When TbNaO2 in I41/amd, tetragonal is calculated with r²SCAN (remark: other calculations of this phase find no net moment), the net magnetic moment is 6.0 μB per formula unit.